Computed values

compound, symmetry, case, theory, result, lab value
Ba2RhPdGa, "P4/nmm, no. 129", -, PBEsol+DMFT, electronic specific heat coefficient 6.890 mJ/(mol K²), -
BaSrAuN, "Cmcm, no. 63", -, r²SCAN+rVV10, entropy of lattice vibrations at 50 K 34.4 J/(mol K); entropy of lattice vibrations at 100 K 75.6 J/(mol K); entropy of lattice vibrations at 200 K 131.6 J/(mol K); entropy of lattice vibrations at 298 K 168.0 J/(mol K); entropy of lattice vibrations at 600 K 235.6 J/(mol K); entropy of lattice vibrations at 1000 K 286.4 J/(mol K), -
Ni2P2Se3S3, P1, -, r²SCAN+rVV10, heat capacity at 50 K and constant volume 55 J/(mol K); heat capacity at 100 K and constant volume 130 J/(mol K); heat capacity at 200 K and constant volume 195 J/(mol K); heat capacity at 298 K and constant volume 220 J/(mol K); heat capacity at 600 K and constant volume 241 J/(mol K); heat capacity at 1000 K and constant volume 246 J/(mol K), -
Nb2S, "C2/m, no. 12", -, r2SCAN, E_above_hull 16 meV/atom; energy of cohesion 6.05 eV per atom; N(EF) 0.55 per eV per atom; γ_bare 3.93 mJ/(mol K²); theoretical density 6.83 g/cm3, -
Ca2ScOsO6, "P21/c, no. 14", -, r2SCAN, entropy of lattice vibrations at 50 K 8 J/(mol K); entropy of lattice vibrations at 100 K 40 J/(mol K); entropy of lattice vibrations at 200 K 121 J/(mol K); entropy of lattice vibrations at 298 K 191 J/(mol K); entropy of lattice vibrations at 600 K 343 J/(mol K); entropy of lattice vibrations at 1000 K 465 J/(mol K), -
HfTi4Zn, "P4/mmm, no. 123", -, r2SCAN, E_above_hull 67 meV/atom; energy of cohesion 4.46 eV per atom; N(EF) 1.19 per eV per atom; γ_bare 16.80 mJ/(mol K²); theoretical density 6.86 g/cm3; ΔEf with SOC -0.035 eV per atom, -
WNiP, P-62m, -1.2% uniaxial strain along [0001], PBEsol+DMFT, electronic specific heat coefficient 6.120 mJ/(mol K²), -
Ca2Mg3Au2, "C2/m, no. 12", -, r2SCAN, E_above_hull 15 meV/atom; energy of cohesion 2.88 eV per atom; N(EF) 0.43 per eV per atom; γ_bare 7.14 mJ/(mol K²); theoretical density 5.46 g/cm3; ΔEf with SOC -0.593 eV per atom, -
fcc elemental iron (Fe), "Fm-3m, no. 225", -1.5% [110] uniaxial strain, PBEsol+DMFT, electronic specific heat coefficient 23.41 mJ/(mol K²), "unstrained Fe (bcc, Im-3m): Sommerfeld coefficient 5 mJ/(mol K²)"
A15 Ti3Hg, Pm-3n, -, r2SCAN, E_above_hull 0.0 meV/atom; N(EF) 0.83 per eV per atom; γ_bare 7.80 mJ/(mol K²); theoretical density 8.25 g/cm3; ΔEf with SOC -0.198 eV per atom, -
hcp copper (Cu), "P63/mmc, no. 194", -, PET-OMAD-S (machine-learned potential), S(298.15 K) 32.11 J/(mol K), Cu (Fm-3m): standard entropy 33.15 J/(mol K) (298.15 K)
Ce4SiBr6, "Pbam, no. 55", -, r²SCAN+U, E_above_hull 0.0 meV/atom; N(EF) 0.31 per eV per atom; γ_bare 7.9 mJ/(mol K²); theoretical density 4.08 g/cm3, -
Ti3Fe2Co, "P4/mmm, no. 123", -, r2SCAN, E_above_hull 7 meV/atom; energy of cohesion 4.97 eV per atom; N(EF) 0.48 per eV per atom; γ_bare 6.72 mJ/(mol K²); theoretical density 6.61 g/cm3, -
Tl2In4GeSe8, "P4, no. 75", -, "a learned potential, harmonic, on a structure that the potential relaxed and DFT didn't", "upper-to-lower edge frequency ratio of the lowest phonon band gap (machine-learning potential, 1 if no gap) 1.17; zero-point energy from a machine-learned potential 21.6 meV/atom; MLIP vibrational entropy S_vib at 298 K 672 J/(mol K)", -
Ga3PSe3, Pmn21, -, r2SCAN, heat capacity at 50 K and constant volume 52.5 J/(mol K); heat capacity at 100 K and constant volume 102.9 J/(mol K); heat capacity at 200 K and constant volume 147.0 J/(mol K); heat capacity at 298 K and constant volume 161.0 J/(mol K); heat capacity at 600 K and constant volume 170.8 J/(mol K); heat capacity at 1000 K and constant volume 173.6 J/(mol K), -
PdNi2InSb, "P3m1, no. 156", -, PBEsol+DMFT, electronic specific heat coefficient 8.070 mJ/(mol K²), -
Cs15AgPd8I16Cl32, Cm, -, "r²SCAN, harmonic, at constant volume", harmonic heat capacity CV at 298 K (r2SCAN) 1728 J/(mol K), -
YTiRuO6, P21/c, -, "a learned potential, harmonic, on a structure that the potential relaxed and DFT didn't", "upper-to-lower edge frequency ratio of the lowest phonon band gap (machine-learning potential, 1 if no gap) 1.02; zero-point energy from a machine-learned potential 71.0 meV/atom; MLIP vibrational entropy S_vib at 298 K 150.3 J/(mol K)", -
Hf6VZn5, Cmmm, "(010) surface, 13.9 Å film", PBEsol+DMFT, electronic specific heat coefficient 26.82 mJ/(mol K²), -
CaMgPtGa, "C2/m, no. 12", -, r2SCAN, E_above_hull 31 meV/atom; energy of cohesion 3.85 eV per atom; N(EF) 0.48 per eV per atom; γ_bare 4.56 mJ/(mol K²); theoretical density 6.51 g/cm3; ΔEf with SOC -0.759 eV per atom, -
CoRh3Pt2, C2/m, -, r2SCAN, E_above_hull 59 meV/atom; energy of cohesion 5.42 eV per atom; N(EF) 1.17 per eV per atom; γ_bare 16.56 mJ/(mol K²); theoretical density 14.99 g/cm3; ΔEf with SOC -0.015 eV per atom, -
AlSiP3, Pnma, -, r2SCAN, entropy of lattice vibrations at 50 K 3.5 J/(mol K); entropy of lattice vibrations at 100 K 19.5 J/(mol K); entropy of lattice vibrations at 200 K 62.5 J/(mol K); entropy of lattice vibrations at 298 K 100.0 J/(mol K); entropy of lattice vibrations at 600 K 178.5 J/(mol K); entropy of lattice vibrations at 1000 K 240.0 J/(mol K), -
CrTi4Se8, "R-3m, no. 166", -, r2SCAN, E_above_hull 50 meV/atom; energy of cohesion 4.47 eV per atom; N(EF) 0.47 per eV per atom; γ_bare 14.3 mJ/(mol K²); theoretical density 5.10 g/cm3, -
CdGePAs, "I212121, no. 24", -, PET-OMAD-S (machine-learned potential), wavenumber of the lowest-lying optical phonon at the Brillouin zone centre (negative if imaginary) 45.45 cm-1; average linear thermal expansion coefficient at 300 K 4.975 ×10⁻⁶ K⁻¹; mean Gruneisen parameter ⟨γ⟩ (300 K) 0.599; isobaric heat capacity at 300 K 92.16 J/(mol K); S(298.15 K) 136.64 J/(mol K), -
SrLa(AsO4)2, "I-4, no. 82", -, r2SCAN, E_above_hull 103 meV/atom; energy of cohesion 5.10 eV per atom; N(EF) 0.63 per eV per atom; γ_bare 17.8 mJ/(mol K²); theoretical density 5.13 g/cm3, -
CaLa2YBi4, "P2/m, no. 10", -, r²SCAN+rVV10, E_above_hull 55 meV/atom; energy of cohesion 4.27 eV per atom; N(EF) 0.47 per eV per atom; γ_bare 8.80 mJ/(mol K²); theoretical density 7.51 g/cm3; ΔEf with SOC -1.132 eV per atom, -
La3CuSn2, "Pnma, no. 62", -, r2SCAN, E_above_hull 25 meV/atom; energy of cohesion 4.44 eV per atom; N(EF) 0.43 per eV per atom; γ_bare 6.06 mJ/(mol K²); theoretical density 6.54 g/cm3; ΔEf with SOC -0.739 eV per atom, -
HfTi4Rh5, P4/mmm, -, r2SCAN, E_above_hull 44 meV/atom; energy of cohesion 6.03 eV per atom; N(EF) 1.09 per eV per atom; γ_bare 25.6 mJ/(mol K²); theoretical density 9.65 g/cm3; ΔEf with SOC -0.801 eV per atom, -
Co4ZnGa11, "P2/m, no. 10", -, "r²SCAN, harmonic", "ω_upper/ω_lower of the lowest phonon gap (r2SCAN, 1 if none) 1; vibrational zero-point energy at the r²SCAN level 31.0 meV/atom; entropy of lattice vibrations at 298 K at the r2SCAN level 555 J/(mol K)", -
Y2CoIrB2N2, P-4m2, -, r2SCAN, E_above_hull 0.0 meV/atom; energy of cohesion 6.51 eV per atom; N(EF) 0.19 per eV per atom; γ_bare 3.52 mJ/(mol K²); theoretical density 8.28 g/cm3; ΔEf with SOC -1.251 eV per atom, -
Ti2BiSb3, "Fmm2, no. 42", -, PBEsol+DMFT, electronic specific heat coefficient 4.650 mJ/(mol K²), -
MgCuIn2, "Cmcm, no. 63", -, r2SCAN, E_above_hull 20 meV/atom; energy of cohesion 2.70 eV per atom; N(EF) 0.26 per eV per atom; γ_bare 2.44 mJ/(mol K²); theoretical density 6.56 g/cm3, -